Computed values

* TaTi3Si4 in No. 6: vdW-DF-cx conventional cell volume (Z = 1) 118.7 Å³
* B4AlPSb4 in No. 160: PET-MAD-S 1.6 (machine-learned potential) conventional cell volume (hexagonal axes) 555.5 Å³, number of atoms in the cell 30
* TlSb3(N3)12 in No. 1: r2SCAN+rVV10 conventional cell volume (Z = 1) 537.6 Å³
* Ag4TeO5 in No. 15: r2SCAN meta-GGA conventional cell volume 1096 Å³, number of atoms in the cell 80, volume per atom 13.70 Å³
* InN in F-43m: PET-OMAD-S (machine-learned potential) conventional cell volume 124.3 Å³, number of atoms in the cell 8, volume per atom 15.54 Å³
* MgHgSn2As4 in No. 82: r2SCAN+rVV10 conventional cell volume 442.9 Å³, number of atoms in the cell 16
* NbPt2 in No. 227: optB86b-vdW conventional cell volume (24 atoms) 397.2 Å³, volume per atom 16.55 Å³
* Pd3Se4 in No. 227: r2SCAN meta-GGA conventional cell volume (Z = 8) 1173 Å³